Calculated properties

AgTcH₂F₈ (P1̄) by r²SCAN+rVV10 -> volume magnetization μ0M 0.16 T
Pb₂HgSn₃Se₆ (C2/m), -2% strain applied along the [010] axis by r²SCAN -> min. optical phonon freq. at Γ (imag. as negative) -45.61 cm-1
bulk 2H-tungsten(IV) selenide, Cᵢ migration, net charge 0 by RPA+ on r²SCAN's orbitals (remark: this method missed its lab check) -> energy barrier for diffusion within the (0 0 1) plane 1.75 eV
cobalt(IV) oxide (C2/m), T = 300 K by r²SCAN+U+rVV10 -> lattice thermal conductivity (kL) 150 W m⁻¹ K⁻¹, isotopically pure lattice thermal conductivity 160 W m⁻¹ K⁻¹, polycrystalline lattice thermal conductivity (100 nm grain size) 69 W m⁻¹ K⁻¹, lattice component of thermal diffusivity 55 mm²/s, constant-volume heat capacity 2.81 MJ/(m³ K), anharmonic phonon line width in % of frequency (heat-capacity-weighted average) 0.30
Rb₃Bi₂NpTe₆ (C2/m) by r²SCAN+rVV10 -> magnitude of the Np spin magnetic moment with spin-orbit coupling 3.71 Bohr magnetons
SrAgAlSn2 (I-4m2) by r²SCAN -> bandgap calculated with spin–orbit coupling (SOC) 0.00 eV
ScWN₃ (P2₁/m), substitutional carbon impurity at the nitrogen site (C(N)), crystallographic site 2e, x/a = 0.63, y/b = 0.25, z/c = 0.11 by r²SCAN with HSE06 band edges (remark: further charges may be stable) -> zero-phonon line for electron capture in charge state 0 1.59 eV, lattice relaxation energy for electron capture by the 0 charge state 0.37 eV, mean phonon energy of the q → q − 1 electron-capture transition with q = 0 66 meV, vertical emission energy for radiative electron capture by the 0 state 1.22 eV
NbTeSe (P3m1) by r²SCAN+rVV10 -> Nb–Se nearest-neighbor distance 2.60 Å, Nb–Te nearest-neighbor distance 2.80 Å
C₂H₅N₉O (P2₁/c) by r²SCAN+rVV10 -> energy above the hull (EAH) 263 meV per atom, E_coh 4.36 eV atom⁻¹, ρ_calc 1.79 g/cm^3
AgZr₄InC₂ (P6̄m2) by PET-MAD-S 1.6 (machine-learned potential) -> G_Hill 53.79 GPa, Hill Young's modulus EH 138.6 GPa, elastic stiffness c11 214.9 GPa, elastic stiffness c12 61.24 GPa, elastic stiffness c13 59.10 GPa, elastic stiffness c33 193.0 GPa
Ti(0001)/TiSi-terminated Ti₅Si₃(101̄1) stack by r²SCAN+rVV10 -> work of separation W_sep 3.96 J/m2, min(W_sep, 2γ_metal) 3.96 J/m2, wetting angle 50 deg, interfacial distance 1.61 Å
a-Ti₃₃.₃₃O₆₆.₆₇, substitutional lead impurity at the titanium site (Pb(Ti)), site-averaged, EF at VBM, referenced to fcc Pb and ω-Ti by r²SCAN (remark: the same calculation in HSE06 failed its lab check; a learned potential made the glass) -> ΔEf (charge state +1) 7.22 eV, ΔEf (charge state 0) 7.70 eV, ΔEf (charge state -1) 9.64 eV, ΔEf (charge state -2) 10.56 eV
La₂AgSi (Fm3̄m) by WC -> formation energy -0.42 eV atom⁻¹
ordered Mg₀.₄Hg₀.₆S₀.₂Se₀.₈ (R3m) by MACE-MPA-0 (machine-learned potential) -> atomic volume 28.7 Å³ per atom
CoRh₄Pt₅ (Pmmm) by r²SCAN + spin-orbit coupling -> magnetocrystalline anisotropy constant 2.05 MJ/m³, magnetic anisotropy energy (MAE) 1.8 meV per magnetic atom
Cr₂AlB₂ MAB phase(110) surface, terminated by a half layer of Al over B by r²SCAN -> γ_surf 3.21 J/m2